Computed values

| formula | space group | system | functional | remark | result |
|---|---|---|---|---|---|
| PdAu₇ | #225 | - | r2SCAN | - | single-crystal elastic constant C11 178 GPa; single-crystal elastic constant C12 148 GPa; single-crystal elastic constant C44 35.6 GPa |
| Ti₄Mn₃Cu | #47 | - | r2SCAN | - | Ti 3d partial density of states at the Fermi level per eV per Ti atom 0.91; Mn 3d partial density of states at the Fermi level per eV per Mn atom 0.84; Cu 3d partial density of states at the Fermi level per eV per Cu atom 0.18 |
| InF | #62 | - | r²SCAN+rVV10 | - | computed band gap 0.00 eV |
| Li₂PuN₂ | #164 | - | r2SCAN | - | computed band gap in the semiconducting spin channel 2.57 eV |
| Hf2MgC | Cmcm | - | PET-OMAD-S (machine-learned potential) | - | mean atomic volume 17.2 Å³ per atom |
| Ir2ZnGa2 | P4/mbm | - | r2SCAN | - | bare Drude plasma energy 5.32 eV; unscreened plasma energy (minimum over polarisation directions) 4.70 eV; lowest plasmon energy ħω_pl 18.62 eV; −ε′/ε″ (633 nm) 0.32; solar absorptance at zero transmittance 42 % |
| CaRhIrP₂ | #12 | - | r2SCAN | - | minimum Rh–P interatomic distance 2.28 Å; minimum Ir–P interatomic distance 2.30 Å; minimum Ca–P interatomic distance 3.03 Å |
| In₃N₂P | #156 | [112̄0] axis strained by +3%, remaining dimensions unchanged | r2SCAN | - | avg. NN distance rNN 2.257 Å; minimum first-shell distance around In 2.176 Å; longest In–neighbour distance in the first coordination sphere 2.539 Å |
| RbInSnCl₆ | #149 | - | HSE06 | - | computed band gap 3.71 eV |
| LaAu₈Bi₃ | #160 | - | r2SCAN | - | lanthanum 5d occupation number per atom 2.1; lanthanum 5d band centre (filled states only, Fermi level at zero) -3.53 eV; lanthanum 4f occupation number per atom 0.2; lanthanum 4f band centre (filled states only, Fermi level at zero) -2.60 eV; gold 5d occupation number per atom 9.7; gold 5d band centre (filled states only, Fermi level at zero) -4.57 eV |
| WNb₂C₃ | #38 | at the lattice parameters of WMo₂C₃ | r2SCAN | - | electronic DOS in a window of about ±0.2 eV centered on the Fermi energy 0.529 states/eV per atom; unscreened plasma energy averaged over polarisation directions 4.644 eV; orientationally averaged ρλ figure of merit 9.991 10⁻¹⁶ Ω m² |
| LaSbTe | #129 | - | PBEsol+SOC | - | TCR at room temperature 0.34 % per K; electrical resistivity at 77 K 7.6 μΩ cm; resistivity of a 8 nm nanowire along the most favorable of the three axes at room temperature 60 μΩ cm; current-weighted carrier mean free path ℓ (300 K) 8.6 nm; Drude lifetime τD at room temperature 7.4 fs; electronic part of the thermal conductivity at room temperature derived from the electrical resistivity via the W–F law 20 W/m-K |
| V3Al | Pm-3n | +0.75% uniaxial strain along [110] | r2SCAN | - | electronic DOS in a window of about ±0.2 eV centered on the Fermi energy 1.482 states/eV per atom; largest local magnetic moment (spin contribution) 0.000 μ_B; strain energy Es 6.052 meV atom⁻¹; applied uniaxial stress (σ > 0 for tension) -0.425 GPa |
| BaPd₂Al₅ (010) | #71 | 7.3-Å-thick slab | HSE06 | - | electronic DOS in a window of about ±0.2 eV centered on the Fermi energy 0.518 states/eV per atom |
| YMgPt₄ | #216 | - | r2SCAN | - | plasma frequency ωp 4.74 eV; r.m.s. Fermi speed 6.55 ×10⁵ m/s; figure of merit ρ0λ 14.7 ×10⁻¹⁶ Ω m² |
| MgPdAl | #74 | - | r2SCAN | - | ε″ (interband, 3 eV) 11; ε″ (interband, 5 eV) 5.5 |
| Sb(0001) [R3̄m]/MgI₂(0001) [P3̄m1] stack | - | - | r²SCAN+rVV10 with HSE06 band edges | this method failed a lab check: a barrier's change between two metals on one substrate | n-type barrier height 1.23 eV; p-type barrier height 2.91 eV |
| C₇H₁₀ClN₃O₃S | #2 | - | r²SCAN+rVV10 | - | energy above hull (E_hull) 191 meV atom⁻¹; cohesive energy Ec 4.58 eV/atom; ρ 1.62 g/cm^3 |
| Pd₄CuNiIn₆ | #139 | - | SevenNet-0 (machine-learned potential) | - | ΔHf -0.36 eV/atom |
| AgTaO₃/PbHf₀.₂₅Ge₀.₇₅O₃ heterostructure (substrate: PbHf₀.₂₅Ge₀.₇₅O₃(001)) | - | - | a dielectric-dependent hybrid+SOC | this method failed a lab check: barrier for electrons | band offset CBM(PbHf₀.₂₅Ge₀.₇₅O₃) − CBM(AgTaO₃) -0.0400 eV |
| Ti₃Ni₄Sb₄ | #121 | - | r2SCAN | - | one-dimensional r.m.s. amplitude of vibration of titanium atoms at 0 K 0.041 Å; one-dimensional r.m.s. amplitude of vibration of nickel atoms at 0 K 0.039 Å; one-dimensional r.m.s. amplitude of vibration of antimony atoms at 0 K 0.033 Å |
| Sc₅Mg₂Co₂Pd | #127 | - | r2SCAN | - | net spin moment 0.00 μB per atom |
| KSbCl₄ | #15 | - | r²SCAN+rVV10 | - | mh at 5° to [100] 0.57 m0; hole effective mass at 5° from the normal to the ab plane 4.5 m0; mh* along b 5.5 m0 |
| K₃Mn₂USe₆ | #12 | - | r²SCAN+rVV10 | - | main component Vzz of the EFG tensor at Mn 0.65 ×10²¹ V/m²; (Vxx − Vyy)/Vzz at the Mn site 0.02; Mn quadrupolar coupling constant CQ (absolute value) 5.17 MHz; maximum manganese nuclear quadrupole resonance (NQR) frequency 1.55 MHz |
| SrAg₅Sn₂ | #71 | - | r2SCAN | - | main component Vzz of the EFG tensor at Sr -2.40 ×10²¹ V/m²; (Vxx − Vyy)/Vzz at the Sr site 0.38; Sr quadrupolar coupling constant CQ (absolute value) 17.7 MHz; maximum strontium nuclear quadrupole resonance (NQR) frequency 2.91 MHz; main component Vzz of the EFG tensor at Sn -7.58 ×10²¹ V/m²; (Vxx − Vyy)/Vzz at the Sn site 0.42 |
| SrNi₂ | #12 | - | r2SCAN | - | rigidity modulus 26.6 GPa; Young's modulus 70.5 GPa; Poisson's ratio σ 0.33; ρ 5.88 g/cm^3; bulk modulus (K) 66.6 GPa; AU 2.1 |
| Ce4ReBr5 | C2/m | - | r²SCAN+U | - | cerium 5d occupation number per atom 1.9; cerium 5d band centre (filled states only, Fermi level at zero) -2.87 eV; cerium 4f occupation number per atom 1.2; cerium 4f band centre (filled states only, Fermi level at zero) -1.09 eV; rhenium 5d occupation number per atom 6.1; rhenium 5d band centre (filled states only, Fermi level at zero) -1.74 eV |
| Pb₂HgSTe₂ | #164 | - | PBEsol | - | mean atomic volume 28.6 Å³ per atom |
| Sr₂NiIr | #160 | - | r²SCAN+rVV10 | - | layer exfoliation energy 42.2 meV/Å^2; layer exfoliation energy (ΔE_exf) 158 meV atom⁻¹; Fermi-level DOS of the isolated layer 0.54 per eV per atom; monolayer work function 2.81 eV; monolayer total magnetic moment 0.44 μB per formula unit |
| CaAu₆In | #200 | - | r2SCAN | - | color coordinate L* 80; redness (a*) 2; yellowness (b*) 8; C*ab 8 |
| La₈Mg₂Ag | #12 | - | r2SCAN | - | color coordinate L* 87; redness (a*) -2; yellowness (b*) 4; C*ab 5 |
| NbNiGe | F-43m | - | r2SCAN | - | mean atomic volume 15.6 Å³ per atom |